compound & space group & system & functional & remark & surface electron affinity χ [eV] \\
\hline
tetragonal PdS(101) & - & top layer Pd, then 2 S, from the bulk band edges & HSE06 & - & 5.28 \\
SrBr2·H2O(100) & Pnma, orthorhombic & top layer Br, then BrH, from the bulk band edges & r2SCAN & - & 2.11 \\
Cd4ZnSeTe4 & I-4m2 & (100) surface, 6.7 Å film & optPBE-vdW & - & 4.20 \\
Pb2Tl2Se3(110) & C2/m, monoclinic & thickness t = 12.4 Å & HISS & - & 3.35 \\
antifluorite Mg2Ge(110) & Fm-3m, cubic & top layer Mg2Ge, then Mg2Ge, from the bulk band edges & r2SCAN & - & 3.59 \\
AlZnLa3S7(0001) & P6_3, hexagonal & top layer S (out of 4 S), then 3 La, from the bulk band edges & HSE06 & - & 2.28 \\
UAgBa3S6(01-12) & R-3c, rhombohedral & top layer a half layer of BaAg, then S, from the bulk band edges & HSE06 & - & 1.84 \\
CaBaAs2(10-11) & P-6m2, hexagonal & top layer a half layer of As, then Ca, from the bulk band edges & r2SCAN+rVV10 & - & 3.58 \\
MnS2O6F2 & P-3, trigonal & ultrathin sheet, 1L & HSE06+D3(BJ) & - & 1.60 \\
Zn4P6N12Se(211) & I-43m, cubic & top layer a half layer of N, then 2 P, from the bulk band edges & r2SCAN & - & 2.33 \\
Ag2CuN4O12(100) & P-1, triclinic & top layer 2 O (out of NO3), then NO, a half layer of O and N, from the bulk band edges & r2SCAN & - & 5.67 \\
BaAlBO3F2(10-12) & P-62c, hexagonal & top layer F (out of OF), then O (out of OF) and F, from the bulk band edges & HSE06 & - & 0.51 \\
BiMnSe2Br(010) & Pnma, orthorhombic & thickness t = 8.0 Å & HSE06 & not the ground state & 3.72 \\
Nb13CuO33(001) & C2/m, monoclinic & top layer a half layer of NbO, then O, from the bulk band edges & r2SCAN & - & 5.71 \\
V2Ba3O3S4(11-20) & P6_3, hexagonal & top layer Ba, then S, from the bulk band edges & r2SCAN & - & 2.42 \\
Bi4S3Se3(110) & Pmc2_1, orthorhombic & thickness t = 7.8 Å & HSEsol & - & 4.14 \\
MgZr2O5 & Cmcm & (001) surface, ending in half a plane of MgO over O, from the bulk band edges & r2SCAN & - & 1.47 \\
FeSe2(111) & Pa-3, cubic & top layer a half layer of Fe, then Se, from the bulk band edges & HSE06 & - & 4.87 \\
La15GdO24 & C2 & (001) surface, ending in La3GdO6 over LaO2, from the bulk band edges & HSE06 & - & 0.17 \\
CsSbClF3(101) & I-42m, tetragonal & top layer a half layer of F, then a half layer of F and F, from the bulk band edges & HSE06 & - & 2.51 \\
SrGeOSe2(100) & P2_12_12_1, orthorhombic & thickness t = 9.3 Å & LDA & - & 3.86 \\
C14H10Li2O6(10-2) & P2_1/c, monoclinic & top layer H, then H and 2 C, from the bulk band edges & r2SCAN+rVV10 & - & 3.98 \\
TiPr2O5(001) & Pnma, orthorhombic & top layer O, then Pr, from the bulk band edges & r2SCAN & 4f levels left out & 1.63 \\
Y15GdO24(110) & C2, monoclinic & top layer YO2, then Y2O2, YO2 and Y, from the bulk band edges & HSE06 & - & 0.33 \\
SnLi2TeO6(100) & Pnn2, orthorhombic & top layer O, then 2 O, from the bulk band edges & HSE06 & - & 4.92 \\
RuNiHf2Sb2(001) & I-42d, tetragonal & top layer NiRu, then Hf2Sb2, from the bulk band edges & r2SCAN & - & 3.49 \\
C4H12CaO10 & P-1 & (001) surface, ending in O over H, from the bulk band edges & HSE06 & - & 1.68 \\
TiNa2F6(11-20) & P321, trigonal & top layer 2 Na, then 2 F, from the bulk band edges & r2SCAN & - & 3.35 \\
Zn3SeTe2 & P63mc & (10-10) surface, 7.2 Å film & HSE12 & - & 3.23 \\
SrHN(110) & I4mm, tetragonal & thickness t = 7.9 Å & PBEsol & - & 1.35 \\
MgZnTeSe & R3m & (11-20) surface, ending in MgZnTeSe over MgZnTeSe, from the bulk band edges & r2SCAN+rVV10 & - & 3.41 \\
Ta6Ba3Si4O26(10-10) & P-62m, hexagonal & top layer 2 O, then Ba, from the bulk band edges & r2SCAN & - & 4.06 \\